Simulation summary

WMnB (space group Pnma, orthorhombic) / r²SCAN / cell volume 127.6 Å³ / number of atoms in the cell 12
lithium magnesium orthosilicate (space group I4̄2m, tetragonal) / GGA-PBEsol / cell volume (Z = 2) 161.8 Å³ / volume per atom 10.11 Å³